Compound	Symmetry	Case	Method	Remark	Result
La$_{3}$ZnN	P4/mmm	-	WC	-	average DOS within approximately ±0.2 eV of the Fermi level 0.864 states/eV per atom
Mn$_{3}$Co	Immm	-	DFT (PBEsol)	-	average DOS within approximately ±0.2 eV of the Fermi level 1.632 states/eV per atom; mean magnitude of the group velocity on the Fermi surface 1.946 10⁵ m/s; spin polarisation in the vicinity of the Fermi level 39.95 %; largest local magnetic moment (spin contribution) 1.475 μB
BaCaTaNbO6	F-43m	+3% uniaxial strain along [001]	DFT (PBEsol)	-	average DOS within approximately ±0.2 eV of the Fermi level 0.257 states/eV per atom; strain energy E$_{s}$ 11.01 meV per atom; tension-positive uniaxial stress 8.708 GPa
ScTa$_{5}$	Cm	at 1 GPa	r2SCAN meta-GGA	-	average DOS within approximately ±0.2 eV of the Fermi level 0.952 states/eV per atom
Au$_{2}$SnSb$_{2}$	R-3m	biaxial ε$_{∥}$ = +1.5%, (0001) plane	DFT-LDA	-	average DOS within approximately ±0.2 eV of the Fermi level 0.493 states/eV per atom; strain energy E$_{s}$ 2.008 meV per atom; average in-plane stress (tensile positive) 0.992 GPa
Ru$_{3}$NiAl$_{4}$	Cmmm	ε_[001] = +1.6%, uniaxial	DFT (PBEsol)	-	average DOS within approximately ±0.2 eV of the Fermi level 0.531 states/eV per atom; strain energy E$_{s}$ 2.305 meV per atom; tension-positive uniaxial stress 3.631 GPa
Ti$_{4}$WCo$_{3}$	P4/mmm	-	vdW-DF3-opt2	-	average DOS within approximately ±0.2 eV of the Fermi level 0.973 states/eV per atom
TiAgCuAl	F-43m	-	r2SCAN meta-GGA	-	average DOS within approximately ±0.2 eV of the Fermi level 0.452 states/eV per atom; mean magnitude of the group velocity on the Fermi surface 4.760 10⁵ m/s; arithmetic mean of the Voigt and Reuss shear moduli 40.98 GPa; VRH Young's modulus 111.8 GPa; C$_{11}$ 154.7 GPa; C$_{12}$ 127.8 GPa
CaCuGaAl2	I4mm	-	WC	-	average DOS within approximately ±0.2 eV of the Fermi level 0.346 states/eV per atom
Fe4HfSi3	P4/mmm	-3% biaxial strain in the (001) plane, other dimensions held	MS-PBEl	doubtful: the average over energy may be far from the value at the Fermi level itself, and can even change the other way	average DOS within approximately ±0.2 eV of the Fermi level 0.202 states/eV per atom
Ni$_{3}$InN	Pm-3m	-	r2SCAN meta-GGA	-	average DOS within approximately ±0.2 eV of the Fermi level 0.347 states/eV per atom
CuAl2-type AgIn$_{2}$	-	biaxial ε$_{∥}$ = -1%, (001) plane	DFT-LDA	-	average DOS within approximately ±0.2 eV of the Fermi level 0.392 states/eV per atom
NiIn2	Fm-3m	+1% biaxial strain in the (001) plane	HSE06 hybrid DFT	-	average DOS within approximately ±0.2 eV of the Fermi level 0.353 states/eV per atom; mean magnitude of the group velocity on the Fermi surface 12.32 10⁵ m/s; strain energy E$_{s}$ 2.476 meV per atom; average in-plane stress (tensile positive) 1.869 GPa
ScGaAl	Pnma	(010) facet, film 8.1 angstroms in thickness	BEEF-vdW	-	average DOS within approximately ±0.2 eV of the Fermi level 0.671 states/eV per atom
BaIn$_{2}$	P6/mmm	-	WC	-	average DOS within approximately ±0.2 eV of the Fermi level 0.680 states/eV per atom; mean magnitude of the group velocity on the Fermi surface 5.552 10⁵ m/s
MgTlO$_{6}$Cl	P312	-	r2SCAN meta-GGA	-	average DOS within approximately ±0.2 eV of the Fermi level 0.439 states/eV per atom
ZrV$_{2}$SiC$_{4}$	P3m1	with the lattice vectors of ZrMo$_{2}$SiC$_{4}$	MS-PBEl	-	average DOS within approximately ±0.2 eV of the Fermi level 0.296 states/eV per atom; spin polarisation in the vicinity of the Fermi level 78.09 %; largest local magnetic moment (spin contribution) 1.085 μB
CaZnGe	P63/mmc	-	optB88-vdW	-	average DOS within approximately ±0.2 eV of the Fermi level 0.181 states/eV per atom
Mn2CoPt	Cmmm	on the lattice of Mn2CoNi	DFT (PBEsol)	-	average DOS within approximately ±0.2 eV of the Fermi level 1.293 states/eV per atom; mean magnitude of the group velocity on the Fermi surface 3.408 10⁵ m/s; spin polarisation in the vicinity of the Fermi level -3.94 %; MAE (positive for easy axis) 0.007 meV per atom; MAE density (easy axis if positive) 0.111 MJ/m³; element-resolved orbital moment for the most magnetic element 0.001 μB
TaRh	Pmma	on the lattice of MoRh	HSE06 hybrid DFT	-	average DOS within approximately ±0.2 eV of the Fermi level 0.546 states/eV per atom; mean magnitude of the group velocity on the Fermi surface 5.940 10⁵ m/s
HfNi$_{5}$	Cmmm	biaxial ε$_{∥}$ = -3%, (100) plane	rev-vdW-DF2	doubtful: the average over energy may be far from the value at the Fermi level itself, and can even change the other way	average DOS within approximately ±0.2 eV of the Fermi level 0.911 states/eV per atom
Nb$_{4}$W$_{2}$Mo$_{3}$	P-3m1	-	mBEEF	-	average DOS within approximately ±0.2 eV of the Fermi level 0.515 states/eV per atom
B2 PdAl	Pm-3m	+1.2% biaxial strain in the (001) plane	SG4	-	average DOS within approximately ±0.2 eV of the Fermi level 0.321 states/eV per atom; mean magnitude of the group velocity on the Fermi surface 10.29 10⁵ m/s
Ce$_{2}$O$_{2}$S	P-3m1	biaxial ε$_{∥}$ = +3%, (0001) plane	r2SCAN meta-GGA	-	average DOS within approximately ±0.2 eV of the Fermi level 1.042 states/eV per atom; spin polarisation in the vicinity of the Fermi level 99.34 %; largest local magnetic moment (spin contribution) 0.905 μB